DFT results

crystal, space group, system, theory, result, measured
TiGeO₄, I4̄m2, -, r2SCAN + SOC, r2SCAN band gap with spin-orbit coupling 2.82 eV, -
IrNiZn6, Pmm2, -, DFT (r2SCAN), θD from the mean sound velocity 316.2 K, -
MnPt₇Ge₂Bi₂, I4/mmm, "Mn_Ge[0], 24 atoms per supercell, pure elements as reference", DFT (r2SCAN), ΔEf 1.18 eV, -
Mg₆Rh₂Ag intermetallic, P3̄m1, -, DFT (r2SCAN), modulus of rigidity (G) 26.9 GPa; Young's modulus 72.4 GPa; ν 0.34; density ρ 4.93 g/cm3; bulk modulus 77.2 GPa; A^U 5.4, -
lead magnesium manganese fluoride (PbMgMn₂F₈), Cmmm, -, r2SCAN+U, E above hull 60 meV/atom; density ρ 4.84 g/cm3; formation energy per atom including spin-orbit coupling -2.992 eV atom⁻¹, -
titanium vanadium oxide (TiV₂O₄), Fd3̄m, -, DFT (r2SCAN), volume 10.8 Å³/atom, -
Nb₂.₂₅V₀.₇₅B₂, P4/mbm, randomly substituted solid solution, DFT (r2SCAN), volume 12.0 Å³/atom, -
film of I4₁md NbAs(001) on P4₂/nmc ZrO₂(001), -, -, r2SCAN+rVV10, smallest cross-interface atomic separation 2.06 Å, -
ZrPtSi3, P2/m, -, DFT (r2SCAN), volume 16.7 Å³/atom, -
Ga₃In₂As₃Sb₂, I4̄m2, -, OFR2, calculated E_gap (HOMO-LUMO) 0.000 eV, -
Ra₄LiSb₃O₁₂, Im3̄m, -, DFT (r2SCAN), average Bader charge of Li 0.93 e; average Bader charge of Ra 1.63 e; average Bader charge of Sb 2.95 e; average Bader charge of O -1.36 e, -
Zr₂Se₃S, Pmn2₁, at a temperature of 300 K, r2SCAN+rVV10, cubic anharmonic force as a percentage of the harmonic force at classical thermal displacements 18; 4ph percentage of the scattering rate of heat-carrying modes 8; Wigner coherence term as a percentage of total κL 2, -
LiOsO3, R-3c, -, r2SCAN shifted to the HSE06 gap, calculated absorption threshold measured from the band-gap energy 0.35 eV; threshold energy for direct absorption of 10 per micrometer 2.02 eV; direct absorption coefficient at 589 nm 33 per μm; ideal solar cell efficiency for a 0.5 μm thick absorber with direct absorption only 18.0 %, -
Rb₃SbH₂, P1̄, -, r2SCAN+rVV10, hole effective mass along [010] 1.4 m₀; mh* along a 5.8 m₀, -
zinc telluride (ZnTe), F4̄3m, Cu_Zn, r2SCAN+rVV10 with HSE06 band edges, acceptor level (0/-) above Ev 0.31 eV; acceptor level (0/-) below Ec 2.01 eV, "ZnTe (F-43m): defect level above the valence band 0.15 eV (for Cu, acceptor, Zn site), defect level above the valence band 148 meV (for Cu, acceptor)"
Sr6Ni5O15, R32, at 600 K, r2SCAN+U, κL ∥ a (within one 100 nm grain) 1.0 W m-1 K-1; grain-interior phonon thermal conductivity parallel to b at 100 nm grain size 1.0 W m-1 K-1; lattice contribution to the thermal conductivity along c within one grain of size 100 nm 2.1 W m-1 K-1, -